DFT results

BEEF-vdW run on Cu3Pt4Mn (Pmmm) (remark: another spin order may be lower) finished: magnetic moment per formula unit = 4.25 μB
r²SCAN run on TaInS2 (P-6m2) finished: magnetic moment per formula unit = 0.00 μB
PBEsol+SOC run on CoBa2O3 (Immm) (remark: other calculations of this phase find no net moment) finished: magnetic moment per formula unit = 1.57 μB
HSE run on Mn2FePtNi4 (Cmmm) (remark: another spin order may be lower) finished: magnetic moment per formula unit = 14.44 μB
r²SCAN+rVV10 run on TaBa3As3O (Pnma) finished: magnetic moment per formula unit = 0.00 μB
DFT-LDA run on Cu3Au-type Rh3Hf finished: magnetic moment per formula unit = 0.00 μB
GGA-PBE run on MnZnTe2 (R3m) (remark: not the ground state) finished: magnetic moment per formula unit = 4.92 μB
GGA-PBE run on Mn2W (Fd-3m) finished: magnetic moment per formula unit = 0.00 μB